Calculated properties

r²SCAN+rVV10 run on C14H13BrO4 in #2 finished: electron density of states mass = 6.6 m_e, effective density of conduction states at 300 K = 4.3e+20 per cm³, distance to the next conduction band = 0.07 eV, hole mass = 7.1 m_e, hole density of states mass = 8.9 m_e, effective density of valence states at 300 K = 6.7e+20 per cm³
r²SCAN run on Lu2MoO6 in #121 finished: electron density of states mass = 7.7 m_e, effective density of conduction states at 300 K = 5.3e+20 per cm³, distance to the next conduction band = 0.72 eV, hole mass = 2.4 m_e, hole density of states mass = 13 m_e, effective density of valence states at 300 K = 1.2e+21 per cm³
r²SCAN run on MgGaIO6 in #163 finished: electron density of states mass = 0.45 m_e, effective density of conduction states at 300 K = 7.6e+18 per cm³, distance to the next conduction band = 0.89 eV, hole mass = 7.7 m_e, hole density of states mass = 15 m_e, effective density of valence states at 300 K = 1.4e+21 per cm³
r²SCAN+rVV10 run on C12H12Cl4N2O2U in P-1 finished: electron density of states mass = 20 m_e, effective density of conduction states at 300 K = 2.3e+21 per cm³, distance to the next conduction band = 0.01 eV, hole mass = 2.7 m_e, hole density of states mass = 7.1 m_e, effective density of valence states at 300 K = 4.8e+20 per cm³